{"formula": "HfZrPdAg", "sg": "P4mm", "xc": "r2SCAN", "electrons outside the atoms per formula unit": 0.12}
{"formula": "La2Rh2Ir3B4", "sg": "Fmmm", "xc": "r2SCAN", "interband ε2 (0.5 eV)": 23, "interband ε2 (0.75 eV)": 21, "interband ε2 (1 eV)": 26, "interband ε2 (1.25 eV)": 29, "interband ε2 (1.5 eV)": 20, "interband ε2 (2 eV)": 21}
{"formula": "LiPbCrO4", "sg": "Imma", "xc": "r²SCAN+U", "energy above hull [meV/atom]": 104, "density [g/cm³]": 6.42, "formation energy with spin-orbit coupling [eV/atom]": -1.761}
{"formula": "Sr2GaGeO6", "sg": "Fm-3m", "xc": "r²SCAN+rVV10", "plasma frequency along a [eV]": 2.16, "plasma frequency along b [eV]": 2.16, "plasma frequency along c [eV]": 2.16, "highest plasma frequency of any direction [eV]": 2.16}